Computed values

rhombohedral ZrSi5N8 (#166) was studied in DFT-PBEsol, where its cell volume (hexagonal axes, 42 atoms) equals 387.8 Å³.

Within r²SCAN+rVV10, trigonal Ga2CrTe4 (#164) is found to have a conventional cell volume of 206.3 Å³ and a number of atoms in the cell of 7.

Within r²SCAN+rVV10, rhombohedral CdGaSbTe (#160) is found to have a unit-cell volume (hexagonal axes) of 376.0 Å³ and a number of atoms in the cell of 12.

trigonal Al2AsSb (#156) was studied in PBE+D3(BJ), where its unit cell volume (4 atoms) equals 105.0 Å³.

Within r²SCAN+rVV10, cubic Cs3KAu4 (#229) is found to have a volume of the unit cell of 562.6 Å³ and a number of formula units Z of 2.

BiSb3Te6 (Cm) was studied in DFT (LDA), where its cell volume equals 628.8 Å³, its number of formula units Z equals 2 and its volume per atom equals 31.44 Å³.

MgZn4O5 (I-4m2) was studied in DFT-PBEsol, where its volume of the conventional unit cell equals 235.7 Å³, its number of formula units Z equals 2 and its volume per atom equals 11.79 Å³.

tetragonal Ba4Zr3TiO12 (#107) was studied in DFT-r2SCAN, where its volume of the conventional unit cell equals 573.6 Å³ and its number of formula units Z equals 2.

orthorhombic Hf4CN (#65) was studied in SevenNet-0 (machine-learned potential), where its conventional cell volume equals 191.9 Å³, its number of formula units Z equals 2 and its volume per atom equals 15.99 Å³.

cubic Tl2ReCl6 (#225) was studied in DFT-HSE06 (remark: not the ground state), where its unit cell volume (Z = 4) equals 1022 Å³.

Within r²SCAN+rVV10, Bi2Cu2Se5 (R-3m) is found to have a unit cell volume (hexagonal axes) of 2683 Å³, a number of formula units Z of 12 and a volume per atom of 24.84 Å³.

cubic Y3AlO (#221) was studied in DFT-r2SCAN, where its cell volume (Z = 1) equals 105.1 Å³.